Simulation summary

When O vacancy in CaZr2TeO8 (Cmmm) (site 4i at 0 0.32 0) is calculated with DD-RSH-CAM (remark: further charges may be stable), the trap level Et − Ev (0/2+) is 4.10 eV and the trap depth Ec − Et (0/2+) is 1.36 eV.
When the N_O defect in CaZrGeO5 (P-1) (site 2i at 0.31 0.89 0.63) is calculated with hybrid DFT (HSE06) (remark: further charges may be stable), the trap level Et − Ev (1−/0) is 2.30 eV and the trap depth Ec − Et (1−/0) is 3.37 eV.
When the H_i defect in arsenopyrite-type RhSb2 is calculated with r2SCAN with HSE06 band edges, the trap level Et − Ev (0/1+) is 0.11 eV and the trap depth Ec − Et (0/1+) is 0.01 eV.
When the Al_Ti defect in Ga4TiO8 (C2/m) is calculated with r2SCAN with HSE06 band edges (remark: further charges may be stable), the trap level Et − Ev (1−/0) is 1.37 eV and the trap depth Ec − Et (1−/0) is 2.89 eV.
When the Sr_Au defect in SrAu2S2 (I4_1/amd) is calculated with hybrid DFT (HSE06), the trap level Et − Ev (0/1+) is 2.08 eV, the trap depth Ec − Et (0/1+) is 0.35 eV, the trap level Et − Ev (1−/0) is 2.37 eV and the trap depth Ec − Et (1−/0) is 0.06 eV.
We ran hybrid DFT (HSE06) on the F_S defect in rock-salt CaS (Fm-3m) and found that its trap level Et − Ev (0/1+) is 3.37 eV and its trap depth Ec − Et (0/1+) is 0.05 eV.
When the Al_Hf defect in ordered Hf0.875Zr0.125O2 (P1) (site 1a at 0.53 0.03 0.56) is calculated with hybrid DFT (HSE06), the trap level Et − Ev (1−/1+) is 1.27 eV and the trap depth Ec − Et (1−/1+) is 4.63 eV.
We ran DD-RSH-CAM on La on Ba's site in NaBa4Sb3O12 (Im-3m) (remark: further charges may be stable) and found that its trap level Et − Ev (0/1+) is 5.06 eV and its trap depth Ec − Et (0/1+) is 0.00 eV.
We ran PBE0 on the Li_i-Zn_Ga complex in beta-Ga2O3 and found that its trap level Et − Ev (1+/2+) is 0.77 eV and its trap level Et − Ev (0/1+) is 0.89 eV.
When the Fe_Sc defect in SrCuScS3 (Cmcm) is calculated with r2SCAN with HSE06 band edges (remark: further charges may be stable), the trap level Et − Ev (1−/0) is 0.87 eV and the trap depth Ec − Et (1−/0) is 1.02 eV.
When the Se_As-As_Ga complex in GaAs is calculated with DFT (r2SCAN) (remark: at or just beyond a band edge in HSE06), the trap level Et − Ev (1−/1+) is 1.19 eV.
We ran hybrid DFT (HSE06) on the C_Sb defect in ordered In0.25Al0.75Sb (P-43m) and found that its trap level Et − Ev (1−/0) is 0.05 eV and its trap depth Ec − Et (1−/0) is 1.46 eV.
When the V_Zr defect in ZrSi2O6 (C2/c) is calculated with r2SCAN with HSE06 band edges (remark: further charges may be stable), the trap level Et − Ev (2−/1−) is 2.83 eV, the trap depth Ec − Et (2−/1−) is 3.96 eV, the trap level Et − Ev (3−/2−) is 3.57 eV, the trap depth Ec − Et (3−/2−) is 3.22 eV, the trap level Et − Ev (4−/3−) is 4.07 eV and the trap depth Ec − Et (4−/3−) is 2.72 eV.
We ran r2SCAN with HSE06 band edges on the V_Y defect in Y3Ga5O12 garnet (remark: further charges may be stable) and found that its trap level Et − Ev (3−/2−) is 2.39 eV and its trap depth Ec − Et (3−/2−) is 2.96 eV.
When Sn on In's site in wurtzite InN (P63mc) is calculated with hybrid DFT (HSE06) (remark: further charges may be stable), the trap level Et − Ev (0/1+) is 0.67 eV and the trap depth Ec − Et (0/1+) is 0.00 eV.
When the N_Se defect in CsCdAsSe3 (P2_1/c) (site 4e at 0.34 0.65 0.63) is calculated with r2SCAN+rVV10 with HSE06 band edges, the trap level Et − Ev (1−/0) is 1.44 eV and the trap depth Ec − Et (1−/0) is 1.39 eV.
When the V_Sb defect in Bi3SbTe6 (R-3m) is calculated with r2SCAN+rVV10 with HSE06 band edges, the trap level Et − Ev (3−/1+) is 0.18 eV and the trap depth Ec − Et (3−/1+) is 0.53 eV.
When the H_i defect in InSb is calculated with r2SCAN+rVV10 with HSE06 band edges, the trap level Et − Ev (0/1+) is 0.36 eV and the trap depth Ec − Et (0/1+) is 0.00 eV.
We ran r2SCAN with HSE06 band edges on the Mg_La defect in La2Zn2O5 (Pnma) and found that its trap level Et − Ev (1−/0) is 0.02 eV and its trap depth Ec − Et (1−/0) is 3.38 eV.
When the V_O defect in columbite TiO2 is calculated with DD-RSH-CAM (remark: further charges may be stable), the trap level Et − Ev (1+/2+) is 3.81 eV and the trap depth Ec − Et (1+/2+) is 1.07 eV.
We ran hybrid DFT (HSE06) on Hf on In's site next to a vacancy of Zn in InGaZnO4 (P2/m) (an ordered alloy) (remark: the host may rearrange around Hf_In–v_Zn(+1)) and found that its trap level Et − Ev (1−/1+) is 0.86 eV and its trap depth Ec − Et (1−/1+) is 2.12 eV.
We ran DD-RSH-CAM on the Ca_Zr defect in orthorhombic CaZrO3 (Pnma) (remark: further charges may be stable) and found that its trap level Et − Ev (3+/4+) is 1.14 eV, its trap depth Ec − Et (3+/4+) is 5.88 eV, its trap level Et − Ev (2+/3+) is 1.77 eV, its trap depth Ec − Et (2+/3+) is 5.25 eV, its trap level Et − Ev (1−/2+) is 1.98 eV and its trap depth Ec − Et (1−/2+) is 5.04 eV.
When the P_Sn defect in Zn20Sn20O60 glass (at.%) (mean over sites) is calculated with DFT (r2SCAN) (remark: the same calculation in HSE06 failed its lab check; a learned potential made the glass; only 3 of 6 sites gave a value), the trap level Et − Ev (1−/1+) is 2.03 eV.
We ran r2SCAN with HSE06 band edges on interstitial H in Sc3GaO6 (R-3) and found that its trap level Et − Ev (1−/1+) is 4.00 eV and its trap depth Ec − Et (1−/1+) is 2.26 eV.